DFT results

crystal & symmetry & method & remark & result \\
\hline
MgGaF3 & R3m & r2SCAN & - & unit cell volume (hexagonal axes) 193.5 Å³; number of formula units Z 3 \\
chalcopyrite GaAlAs2 & - & r2SCAN+rVV10 & - & unit cell volume 361.9 Å³; number of formula units Z 4 \\
MgVS2 & C2/m & HSE06 & - & volume of the unit cell 135.2 Å³; number of formula units Z 2 \\
marcasite FeS2 & Pnnm & PBEsol & - & unit cell volume (Z = 2) 78.08 Å³; volume per atom 13.01 Å³ \\
LiAlSiO4 & I-4 & revTPSS & - & unit cell volume (14 atoms) 162.7 Å³ \\
Rb3PdH3 & P4/mmm & PBE & - & unit-cell volume 181.9 Å³; number of formula units Z 1; volume per atom 25.99 Å³ \\
B20 MnSi & P213 & rSCAN & doubtful & cell volume 94.64 Å³; number of formula units Z 4; volume per atom 11.83 Å³ \\
HgSn4SeTe4 & I4mm & HSE06 & - & unit cell volume 613.3 Å³; number of formula units Z 2 \\
NiSnSb & Pmn21 & r2SCAN & - & conventional cell volume (Z = 2) 124.9 Å³ \\
RuCoAl2 & Fm-3m & LDA & - & cell volume V 192.2 Å³; number of atoms in the cell 16 \\
Lu2Ru & I4/mcm & PBE & - & unit cell volume (12 atoms) 273.2 Å³; volume per atom 22.77 Å³ \\
Se & P3121 & PBEsol & - & unit cell volume 71.99 Å³; number of atoms in the cell 3; volume per atom 24.00 Å³ \\